DFT results

When the Fe-Co-Pd compound Fe3Co2Pd (P-3m1) is calculated with PBEsol, the volume of the unit cell (Z = 1) is 71.58 Å³.

When cadmium zinc selenide (Cd2ZnSe3) (P3m1) is calculated with r2SCAN, the cell volume (Z = 2) is 319.6 Å³.

We ran r2SCAN on the Hf-Ir-In compound Hf4Ir2In5 (P2/m) and found that its cell volume (11 atoms) is 230.2 Å³.

When Ru2PtNiGe4 (Pm) is calculated with PBE, the cell volume V (Z = 1) is 121.0 Å³.

We ran PBEsol+D3 on Ca4BiTe2Br (I4/mmm) and found that its conventional cell volume is 487.1 Å³, its number of formula units Z is 2 and its volume per atom is 30.44 Å³.

When SbInO3 (Pnma) is calculated with PET-OMAD-S (machine-learned potential), the volume of the conventional unit cell is 266.7 Å³ and the number of formula units Z is 4.

When Nd2BC (C2/m) is calculated with r²SCAN+rVV10, the unit cell volume (Z = 4) is 348.3 Å³ and the volume per atom is 21.77 Å³.

We ran PBE on barium iron sulfide (BaFe2S3) (Cmcm) and found that its unit cell volume is 484.8 Å³ and its number of formula units Z is 4.

When Sr2SeTe (R-3m) is calculated with PET-OMAD-S (machine-learned potential), the unit cell volume (hexagonal axes) is 393.1 Å³ and the number of formula units Z is 3.

When sodium gold chloride (NaAu2Cl3) (I4/mmm) is calculated with r²SCAN+D3(BJ), the cell volume V is 274.4 Å³, the number of atoms in the cell is 12 and the volume per atom is 22.86 Å³.

When Zn4HfGeSi2N8 (P1) is calculated with vdW-DF-cx, the unit-cell volume (16 atoms) is 183.0 Å³ and the volume per atom is 11.44 Å³.

When CuAuZnGeSe4 (I-4) is calculated with PET-MAD-S 1.6 (machine-learned potential), the volume of the unit cell (Z = 2) is 369.9 Å³ and the volume per atom is 23.12 Å³.

We ran r2SCAN on Ba5V5O14 (P-3m1) and found that its unit-cell volume (24 atoms) is 347.5 Å³.

When potassium mercury fluoride (KHgF3) (Pm-3m) is calculated with r2SCAN, the unit cell volume is 92.25 Å³, the number of formula units Z is 1 and the volume per atom is 18.45 Å³.

We ran SevenNet-0 (machine-learned potential) on FeSe (P63/mmc) and found that its conventional cell volume is 63.25 Å³ and its number of atoms in the cell is 4.

When the Nb-V compound Nb6V7 (R-3m) is calculated with HSE06, the unit-cell volume (hexagonal axes, Z = 3) is 605.0 Å³.

When barium indium aluminum telluride (BaInAlTe4) (P4/nbm) is calculated with r2SCAN, the volume of the unit cell (Z = 2) is 535.0 Å³.

When strontium indium tin oxide (SrIn2SnO6) (R-3) is calculated with LDA, the volume of the unit cell (hexagonal axes, 30 atoms) is 448.5 Å³.

When barium strontium hafnium oxide (BaSrHf2O6) (Fm-3m) is calculated with PBEsol, the unit cell volume is 560.2 Å³ and the number of formula units Z is 4.

We ran r2SCAN on ReCo2Si (Fm-3m) (remark: doubtful) and found that its volume of the conventional unit cell is 193.1 Å³, its number of formula units Z is 4 and its volume per atom is 12.07 Å³.

We ran GFN1-xTB (tight binding) on Al3PAs2 (P3m1) and found that its volume of the unit cell is 129.1 Å³ and its number of atoms in the cell is 6.

When ordered Li0.5Na0.5AgO (C2/c) is calculated with MACE-MPA-0 (machine-learned potential), the unit cell volume is 355.5 Å³, the number of atoms in the cell is 24 and the volume per atom is 14.81 Å³.

We ran BLYP on lead chromium oxide (PbCrO4) (P21/c) and found that its volume of the conventional unit cell (24 atoms) is 406.1 Å³.

When Cd3Pb2STe4 (R3m) is calculated with HSE06, the cell volume V (hexagonal axes) is 1117 Å³ and the number of atoms in the cell is 30.